r²SCAN predicts that LaZn3Ge (Cmcm) has a formation energy of -0.53 eV per atom.

rVV10 predicts that W2Mo3S9Se (Cm) (remark: doubtful) has a mean electron effective mass of 0.71 electron masses.

r²SCAN gives Sr3Cu2Cd2P4 (P-3m1) an electrons per atom (filled shells, Cu 3d) of 9.8, a band centre from the valence band top (filled shells, Cu 3d) of -3.11 eV, an electrons per atom (filled shells, Cd 4d) of 10, a band centre from the valence band top (filled shells, Cd 4d) of -9.51 eV, an electrons per atom (filled shells, P 3p) of 4.7 and a band centre from the valence band top (filled shells, P 3p) of -2.99 eV.

r²SCAN gives Zn substituting for Ti in alpha-Ti (P63/mmc) (1 in 36) a density of states within about 0.4 eV of the Fermi level of 1.104 states/eV per atom.

HSE06+SOC predicts that holes in SrLaAgSe2S (Cmcm) has a Seebeck coefficient at 300 K (doping 1e+18 per cm³) of 523 μV/K, a Seebeck coefficient at 300 K (doping 1e+19 per cm³) of 329 μV/K, a Seebeck coefficient at 300 K (doping 1e+20 per cm³) of 157 μV/K and a Seebeck coefficient at 300 K (doping 1e+21 per cm³) of 50 μV/K.

r²SCAN with HSE06 band edges gives V_P in La2AgP2O (C2/m) (site 4i at 0.45 0 0.55, in the growth that favours it most) a formation energy with Fermi level in mid gap of 1.40 eV.

r²SCAN predicts that NaNbS6 (Cc) has a mean phonon frequency (Na) of 112 cm-1, a mean phonon frequency (Nb) of 216 cm-1 and a mean phonon frequency (S) of 256 cm-1.

r²SCAN predicts that LiGdCl4 (I4_1/a) (at 300 K) has a lattice thermal conductivity of 1.5 W/(m K), an isotopically pure lattice thermal conductivity of 1.5 W/(m K), a lattice thermal conductivity in 100 nm grains of 1.2 W/(m K), a lattice thermal diffusivity of 0.90 mm²/s, an isochoric heat capacity of 1.68 MJ/(m³ K) and a heat capacity weighted anharmonic linewidth percent of frequency of 4.4.

r²SCAN gives AgCrHfSe4 (Imma) a distance to the next valence band of its spin of 0.00 eV.

r²SCAN+SOC gives electrons in ZnSnTeO6 (P321) a highest power factor over relaxation time (300 K) of 2.1 ×10¹⁰ W/(m K² s), a highest power factor over relaxation time (600 K) of 5.8 ×10¹⁰ W/(m K² s) and a highest power factor over relaxation time (900 K) of 11 ×10¹⁰ W/(m K² s).

r²SCAN gives SrBiNbO6 (P-31c) a volume of 15.3 Å³ per atom.

r²SCAN gives Rh3S4 (Fd-3m) a states at the Fermi level per eV per atom of its element (Rh 4d) of 0.43 and a states at the Fermi level per eV per atom of its element (S 3p) of 0.22.